DFT results

- Cu on Si(111): r2SCAN with HSE06 band edges electron barrier 0.71 eV, hole barrier 0.41 eV; vs experiment: Cu on Si: Schottky barrier for electrons = 0.69 eV (n-type), Schottky barrier for holes = 0.46 eV (p-type)